| Crystal | Space group | Method | Remark | Total spin moment [μB/formula unit] |
|---|---|---|---|---|
| OsTlBr6 | R-3m | r²SCANh | - | 0.00 |
| cesium tungsten oxide (CsW3O9) | P6/mmm | r²SCAN+rVV10 | - | 0.00 |
| GaCuGe2N4 | I-4 | r²SCAN+rVV10 | - | 0.00 |
| Ag2MoO6Te | R3 | r²SCAN | - | 0.00 |
| WMn2Pt | P4/mmm | LDA | another spin order may be lower | 1.42 |
| intermetallic NbFePt2 | P4/mmm | r²SCAN | other calculations of this phase find no net moment | 1.49 |
| KB5C | Pmc21 | r²SCAN | - | 0.00 |
| barium manganese scandium sulfide (BaMnSc2S5) | Cmcm | r²SCAN | - | 0.00 |